First-principles data

DFT (PBEsol) gives wurtzite AlSb (P63mc) a cell volume V (Z = 2) of 116.5 Å³.

r2SCAN meta-GGA predicts that Rh₂MgCaN₂ (Fmmm) has a cell volume V (Z = 8) of 691.9 Å³.

r2SCAN meta-GGA predicts that Mg₅SrN₄ (P3̄m1) has a cell volume V (Z = 1) of 128.2 Å³.

PET-OMat-S (machine-learned potential) predicts that Al₆GaAs₅Sb₂ (R3m) has a cell volume V (hexagonal axes, 42 atoms) of 1068 Å³ and a volume per atom of 25.42 Å³.

r2SCAN meta-GGA predicts that alpha-zirconium has a cell volume V of 47.03 Å³ and a number of atoms in the cell of 2.

PET-OMat-S (machine-learned potential) gives ordered In₀.₂₅Ga₀.₂₅Al₀.₅P (Cm) a cell volume V of 354.3 Å³, a number of atoms in the cell of 16 and a volume per atom of 22.15 Å³.

DFT-LDA gives TeSe2 (C2) (remark: doubtful: it relaxed to a cell whose proportions differ from the given one's by over 8%) a cell volume V (Z = 2) of 154.4 Å³.

r2SCAN+rVV10 gives Li2In5As3Te4 (I-4m2) a cell volume V of 853.7 Å³ and a number of atoms in the cell of 28.

PBE+D3(BJ) predicts that tin(IV) fluoride (I4/mmm) has a cell volume V of 139.8 Å³, a number of formula units Z of 2 and a volume per atom of 13.98 Å³.

r2SCAN meta-GGA predicts that SnSi5 (P-6m2) has a cell volume V (12 atoms) of 267.4 Å³ and a volume per atom of 22.28 Å³.

r2SCAN meta-GGA predicts that Co₃Na₃Ge₂O₁₀ (C2/m) has a cell volume V (36 atoms) of 379.1 Å³.

DFT (PBE) gives C15 HfFe2 (Fd-3m) a cell volume V (24 atoms) of 339.9 Å³.

BLYP predicts that vacancy-ordered double perovskite cesium hexachlorostannate has a cell volume V (36 atoms) of 1339 Å³ and a volume per atom of 37.19 Å³.

DFT (PBE) gives Ga₃K₂ (I4/mmm) a cell volume V (Z = 4) of 574.0 Å³.

HSE06 hybrid DFT predicts that MnCd2Bi3S6 (C2/m) (remark: not the ground state) has a cell volume V (Z = 2) of 590.9 Å³.

r2SCAN+rVV10 gives germanium diselenide (Fd3̄m) a cell volume V of 1085 Å³ and a number of formula units Z of 16.